Simulation summary

Compound  Symmetry  System  Method  Remark  Result
CoFeCaC$_2$  I$\bar{4}$m2  -  r2SCAN  -  average atomic basin volume of calcium from Bader analysis 12.8 Å³; average atomic basin volume of iron from Bader analysis 9.6 Å³; average atomic basin volume of cobalt from Bader analysis 9.8 Å³; average atomic basin volume of carbon from Bader analysis 12.7 Å³
barium diselenide  C2/c  Se-site S (SSe), at the chemical potential limit most favorable to the defect  r2SCAN+rVV10 with HSE06 band edges  further charges may be stable  E$_f$(q = +1, E$_F$ = E$_{VBM}$) 0.10 eV; E$_f$(q = 0, E$_F$ = E$_{VBM}$) 0.13 eV
Hf$_3$Au gate electrode on amorphous HfO$_2$  -  -  r2SCAN with HSE06 band edges  a learned potential made the glass; doubtful  hole Schottky barrier 4.39 eV
Al$_2$Ni$_7$Ca$_3$  R$\bar{3}$m  -  r2SCAN  metallic, and in good metals electrons carry most of the heat  K/G 2.04; longitudinal acoustic velocity 5.60 km/s; transverse sound velocity 3.05 km/s; Debye sound velocity v$_D$ 3.40 km/s; Debye temperature θ$_D$ 411 K; κ$_{ph}$,min 1.1 W/mK